Calculated properties

Calculations on a monoclinic MoSi2O6(11-1) slab (space group C2/c) (outermost layer O, subsurface Si) with r²SCAN+U yield an E − E_VBM of occupied surface states of 0.22 eV and a scalar surface stress ½ Tr f (positive if tensile) of -0.5 N/m.
Calculations on the (011) surface of FeVO4 (space group Cmcm) (ending in 3 O over O) with r²SCAN+U yield an E − E_VBM of occupied surface states of 0.45 eV and a scalar surface stress ½ Tr f (positive if tensile) of 0.2 N/m.
With r²SCAN+U, we obtain for a cubic Sr2FeNbO6(110) slab (space group Fm-3m) (outermost layer a half-occupied layer of O, subsurface Sr2FeNbO2) an E − E_VBM of occupied surface states of 0.52 eV and a scalar surface stress ½ Tr f (positive if tensile) of 0.2 N/m.